First-principles data

crystal, space group, theory, main component Vzz of the EFG tensor at Fe [×10²¹ V/m²], electric field gradient asymmetry η at the iron nucleus
FeLi2O3, C2/m, r2SCAN+U, 2.19, 0.38